Calculations on cubic lithium potassium mercury telluride LiKHgTe (space group F-43m) with MS-B86bl yield a unit cell volume (Z = 4) of 496.9 Å³.
With r2SCAN+rVV10, we obtain for CsRbSiS3 (space group C2/m) a unit cell volume of 736.3 Å³ and a number of atoms in the cell of 24.
Calculations on orthorhombic lanthanum rhodium antimonide LaRhSb (space group Pnma) with DFT-r2SCAN yield a cell volume V of 282.1 Å³ and a number of formula units Z of 4.
Calculations on tetragonal cesium rubidium gallium oxide CsRbGa2O4 (space group I-4) with r2SCAN+D4 yield a volume of the unit cell of 270.6 Å³ and a number of formula units Z of 2.
With DFT-r2SCAN, we obtain for beta-NaVO3 (space group Pnma) a unit cell volume of 287.2 Å³ and a number of formula units Z of 4.
Calculations on rhombohedral Sc2Rh3In2 intermetallic (space group R-3m) with MACE-MPA-0 (machine-learned potential) yield a conventional cell volume (hexagonal axes, 21 atoms) of 389.9 Å³.
Calculations on trigonal GaAl2P2As (space group P3m1) with MACE-MPA-0 (machine-learned potential) yield a volume of the unit cell of 129.6 Å³ and a number of formula units Z of 1.
Calculations on tetragonal Ta5Ru3 intermetallic (space group P4/mmm) with DFT-PBEsol yield a unit cell volume of 128.3 Å³, a number of formula units Z of 1 and a volume per atom of 16.04 Å³.
Calculations on tetragonal CoTeO2F2 (space group I41md) with DFT-r2SCAN yield a unit-cell volume (Z = 4) of 320.4 Å³.
With AM05, we obtain for CaSnO3 (space group Pnma) a volume of the conventional unit cell of 247.8 Å³ and a number of atoms in the cell of 20.
Calculations on Li2TaNbS6 (space group R3) with SevenNet-0 (machine-learned potential) yield a unit cell volume (hexagonal axes, 30 atoms) of 599.5 Å³.
With SevenNet-l3i5 (machine-learned potential), we obtain for hexagonal Zr4N2AsSb (space group P-6m2) (remark: doubtful: it relaxed to a cell whose proportions differ from the given one's by over 8%) a unit cell volume of 133.5 Å³ and a number of formula units Z of 1.
Calculations on monoclinic Mn3Fe4 intermetallic (space group C2/m) with SevenNet-l3i5 (machine-learned potential) yield a volume of the unit cell (14 atoms) of 157.3 Å³.
With PET-OMat-S (machine-learned potential), we obtain for hexagonal H4MnNBr3 (space group P63) (remark: not the ground state) a unit-cell volume of 337.7 Å³ and a number of formula units Z of 2.
Calculations on Ti3Sb (space group Pm-3n) with DFT-r2SCAN yield a volume of the conventional unit cell (Z = 2) of 142.8 Å³.
With DFT-PBEsol, we obtain for tetragonal ZrTiCoIn intermetallic (space group P4mm) a cell volume (4 atoms) of 67.97 Å³ and a volume per atom of 16.99 Å³.
With DFT-PBEsol, we obtain for tetragonal Y2W intermetallic (space group I4/mmm) a volume of the unit cell (Z = 2) of 151.7 Å³ and a volume per atom of 25.29 Å³.
Calculations on cubic magnesium vanadium oxide MgVO2 (space group Fd-3m) with r2SCAN+U yield a volume of the conventional unit cell (64 atoms) of 619.5 Å³.
Calculations on tetragonal W4NbMo5 intermetallic (space group P4/mmm) with DFT-r2SCAN yield a conventional cell volume of 160.0 Å³, a number of formula units Z of 1 and a volume per atom of 16.00 Å³.
With DFT-PBEsol, we obtain for tetragonal Zr4In2AlGa intermetallic (space group P4/mmm) a volume of the conventional unit cell of 158.9 Å³, a number of formula units Z of 1 and a volume per atom of 19.87 Å³.
With DFT-r2SCAN, we obtain for cubic hafnium zirconium nitride HfZr3N3 (space group Pm-3m) a cell volume V of 95.34 Å³ and a number of atoms in the cell of 7.
Calculations on monoclinic Fe3CuSb4Te4 (space group Pm) with DFT-HSE06 (remark: not the ground state; doubtful) yield a unit cell volume of 357.7 Å³ and a number of atoms in the cell of 12.
Calculations on cubic sodium indium chromium sulfide NaInCr4S8 (space group F-43m) with DFT-r2SCAN yield a cell volume of 1105 Å³ and a number of atoms in the cell of 56.
Calculations on monoclinic ordered Sn0.25Si0.75S2 (space group C2) with PET-OMAD-S (machine-learned potential) yield a volume of the conventional unit cell (24 atoms) of 560.6 Å³.